First-principles data

When TiAgB (titanium silver boride) (R$\bar{3}$m) is calculated with r2SCAN meta-GGA, the Ti-site V$_{zz}$ is 2.67 ×10²¹ V/m², the titanium electric field gradient (EFG) asymmetry parameter is 0.00, the modulus of the titanium nuclear quadrupole coupling e²Qq/h is 15.9 MHz, the highest-frequency Ti NQR line is 3.41 MHz, the Ag-site V$_{zz}$ is -0.06 ×10²¹ V/m² and the silver electric field gradient (EFG) asymmetry parameter is 0.00.
When VSbTe$_4$ (C2/m) is calculated with r2SCAN+rVV10, the V-site V$_{zz}$ is 6.06 ×10²¹ V/m², the vanadium electric field gradient (EFG) asymmetry parameter is 0.84, the modulus of the vanadium nuclear quadrupole coupling e²Qq/h is 7.62 MHz, the highest-frequency V NQR line is 1.51 MHz, the Sb-site V$_{zz}$ is 4.26 ×10²¹ V/m² and the antimony electric field gradient (EFG) asymmetry parameter is 0.61.
When CsNaNpI$_6$ (cesium sodium neptunium iodide) (P$\bar{3}$1c) is calculated with r2SCAN+U, the Cs-site V$_{zz}$ is -3.26 ×10²¹ V/m², the cesium electric field gradient (EFG) asymmetry parameter is 0.00, the modulus of the cesium nuclear quadrupole coupling e²Qq/h is 0.270 MHz, the highest-frequency Cs NQR line is 0.058 MHz, the Na-site V$_{zz}$ is 0.064 ×10²¹ V/m² and the sodium electric field gradient (EFG) asymmetry parameter is 0.00.
We ran r2SCAN meta-GGA on RaTiAs$_2$O$_8$ (C2/m) and found that its Ra-site V$_{zz}$ is -25.3 ×10²¹ V/m², its radium electric field gradient (EFG) asymmetry parameter is 0.19, its Ti-site V$_{zz}$ is -3.42 ×10²¹ V/m², its titanium electric field gradient (EFG) asymmetry parameter is 0.27, its modulus of the titanium nuclear quadrupole coupling e²Qq/h is 20.4 MHz and its highest-frequency Ti NQR line is 4.34 MHz.
When intermetallic CaCuZn (Pmma) is calculated with r2SCAN meta-GGA, the Ca-site V$_{zz}$ is -1.36 ×10²¹ V/m², the calcium electric field gradient (EFG) asymmetry parameter is 0.24, the modulus of the calcium nuclear quadrupole coupling e²Qq/h is 1.34 MHz, the highest-frequency Ca NQR line is 0.285 MHz, the Cu-site V$_{zz}$ is 4.01 ×10²¹ V/m² and the copper electric field gradient (EFG) asymmetry parameter is 0.20.
When CaPd$_5$P$_2$ (calcium palladium phosphide) (Immm) is calculated with r2SCAN meta-GGA, the Ca-site V$_{zz}$ is 0.85 ×10²¹ V/m², the calcium electric field gradient (EFG) asymmetry parameter is 0.84, the modulus of the calcium nuclear quadrupole coupling e²Qq/h is 0.836 MHz, the highest-frequency Ca NQR line is 0.166 MHz, the P-site V$_{zz}$ is 4.08 ×10²¹ V/m² and the phosphorus electric field gradient (EFG) asymmetry parameter is 0.62.
When ZnCa$_2$AsP (Cmc2$_1$) is calculated with r2SCAN meta-GGA, the Zn-site V$_{zz}$ is -3.52 ×10²¹ V/m², the zinc electric field gradient (EFG) asymmetry parameter is 0.72, the modulus of the zinc nuclear quadrupole coupling e²Qq/h is 10.4 MHz, the highest-frequency Zn NQR line is 2.88 MHz, the As-site V$_{zz}$ is -12.1 ×10²¹ V/m² and the arsenic electric field gradient (EFG) asymmetry parameter is 0.99.
We ran r2SCAN meta-GGA on TlY(SeO4)2 (C2/m) and found that its Tl-site V$_{zz}$ is -5.56 ×10²¹ V/m², its thallium electric field gradient (EFG) asymmetry parameter is 0.03, its Y-site V$_{zz}$ is -2.99 ×10²¹ V/m², its yttrium electric field gradient (EFG) asymmetry parameter is 0.47, its Se-site V$_{zz}$ is -5.99 ×10²¹ V/m² and its selenium electric field gradient (EFG) asymmetry parameter is 0.19.